## 3R-molybdenum diselenide
PBE+D3(BJ) results
volume of the unit cell (hexagonal axes, Z = 3): 176.7 Å³
volume per atom: 19.63 Å³

## Li2SnO3 (lithium stannate) (Cmmm)
r²SCAN results
unit-cell volume (Z = 2): 124.2 Å³